{"compound": "LiBeAs", "space_group": "P4/nmm", "method": "r²SCAN, harmonic, at constant volume", "Cv (r2SCAN, harmonic, T = 298 K) [J/(mol K)]": 63.3}
{"compound": "YCd2In", "space_group": "P4/mmm", "method": "r²SCAN, harmonic, at constant volume", "Cv (r2SCAN, harmonic, T = 298 K) [J/(mol K)]": 97.6}